Computed values

Bi2Pd2ScLa (space group #160), temperature: 300, bands: hse06, doping: 20 | Boltzmann transport with scattering in proportion to the density of states (r²SCAN's bands fitted to HSE06's, with spin-orbit coupling) | Seebeck coefficient α with DOS-proportional scattering at an n-type carrier density of 10²⁰ cm⁻³ and 300 K -185 uV/K | S (p = 10²⁰ cm⁻³, T = 300 K, τ⁻¹ ∝ DOS) 35 uV/K